NbVCN [#156] by PET-MAD-S 1.6 (machine-learned potential) -> formation energy per atom -0.89 eV atom⁻¹
NaBaB2H8 [#166] by r2SCAN meta-GGA -> formation energy per atom -0.39 eV atom⁻¹
PtCuO2 [#47] by r2SCAN meta-GGA -> formation energy per atom -0.61 eV atom⁻¹
LaCoCu4 [Cmmm] by r2SCAN meta-GGA -> formation energy per atom -0.07 eV atom⁻¹
In6P4SbAs [#8] by rVV10 (remark: doubtful: it includes the strain energy of another functional's geometry) -> formation energy per atom -0.15 eV atom⁻¹
Mn3Pd2F10 [P-421m] by r2SCAN+U -> formation energy per atom -2.34 eV atom⁻¹
W3OsAl2Si6 [P4/mmm] by r2SCAN meta-GGA -> formation energy per atom -0.37 eV atom⁻¹
Ti2Li2O5 [#37] by r2SCAN meta-GGA -> formation energy per atom -2.94 eV atom⁻¹
BiAuCa [#216] by r2SCAN meta-GGA -> formation energy per atom -0.81 eV atom⁻¹
Te2SeO7 [P-1] by r2SCAN+D4 -> formation energy per atom -0.86 eV atom⁻¹
Ho2HgO4 [C2/m] by r2SCAN meta-GGA -> formation energy per atom -2.93 eV atom⁻¹
tetragonal WSrO4 by DFT (PBE) -> formation energy per atom -2.69 eV atom⁻¹ [experimental value: formation enthalpy -398.3 kcal/mol (298 K)]
K8Te3Se [Pm-3m] by PET-OMAD-S (machine-learned potential) -> formation energy per atom -1.02 eV atom⁻¹
ZrBa2Se4 [#139] by r2SCAN+rVV10 -> formation energy per atom -2.05 eV atom⁻¹
NbHf2CN2 [#156] by vdW-DF-cx (remark: doubtful: it includes the strain energy of another functional's geometry) -> formation energy per atom -1.65 eV atom⁻¹
NbSbO4 [C2/c] by HSE06 hybrid DFT -> formation energy per atom -2.14 eV atom⁻¹
RbCs2Cl3 [#164] by DFT (PBEsol) -> formation energy per atom -1.97 eV atom⁻¹
BaCa2Bi2 [Cmc21] by r2SCAN+rVV10 -> formation energy per atom -1.12 eV atom⁻¹
W2Y5Li3B20 [#65] by r2SCAN meta-GGA -> formation energy per atom -0.52 eV atom⁻¹
Ni3Pd5 [P4/mmm] by r2SCAN meta-GGA -> formation energy per atom 0.02 eV atom⁻¹
ordered CoI0.5Cl1.5 [#5] by r2SCAN meta-GGA -> formation energy per atom -0.81 eV atom⁻¹
CuAuO2 [Imma] by r2SCAN meta-GGA -> formation energy per atom -0.38 eV atom⁻¹
ordered NbZr0.5Ti0.5N2 [#99] by r2SCAN meta-GGA -> formation energy per atom -1.51 eV atom⁻¹
CaVO3(OH) [Cm] by r2SCAN meta-GGA -> formation energy per atom -2.53 eV atom⁻¹